Computed values

Task: estimate the BEEF-vdW result for Tl2LiAgIBrCl2 in Pmm2.
Answer: conventional cell volume 260.2 Å³ and number of atoms in the cell 8

Task: estimate the DFT-r2SCAN result for Hf$_3$Ti$_2$As$_3$ in P6$_3$/mcm.
Answer: unit cell volume 277.3 Å³ and number of atoms in the cell 16

Q: What does DFT-r2SCAN give for sodium perchlorate in Pnma?
A: The unit cell volume is 306.0 Å³, the number of atoms in the cell is 24 and the volume per atom is 12.75 Å³.

Task: estimate the r2SCAN+D3(BJ) result for SnHfSSe$_3$ in P3m1.
Answer: unit cell volume 149.4 Å³ and number of atoms in the cell 6

Task: estimate the PET-OMAD-S (machine-learned potential) result for K$_2$TlInCl$_8$ in I$\bar{4}$.
Answer: cell volume V 717.7 Å³, number of formula units Z 2 and volume per atom 29.90 Å³

Task: estimate the r2SCAN+D3(BJ) result for NbW3S8 in Pm.
Answer: volume of the unit cell (Z = 1) 222.3 Å³ and volume per atom 18.53 Å³

Q: What does DFT-r2SCAN give for ZnNiO2 in I41/amd?
A: The unit cell volume is 149.9 Å³ and the number of atoms in the cell is 16.

Q: What does MACE-MPA-0 (machine-learned potential) give for KH3N3C3O3Cl in R3m?
A: The volume of the conventional unit cell (hexagonal axes, Z = 3) is 630.1 Å³.

Q: What does DFT-r2SCAN give for SrMg$_3$Rh$_2$ in P6/mmm?
A: The cell volume (18 atoms) is 374.8 Å³.

Task: estimate the PET-OMAD-S (machine-learned potential) result for TaVMoGa$_4$ in I$\bar{4}$m2.
Answer: cell volume 207.9 Å³ and number of formula units Z 2

Task: estimate the r2SCAN+SOC result for Mg6Pd2Ga in P-3m1.
Answer: unit-cell volume 162.3 Å³ and number of formula units Z 1

Q: What does DFT-r2SCAN give for ScAlN2 in P3m1?
A: The unit-cell volume is 98.70 Å³ and the number of formula units Z is 2.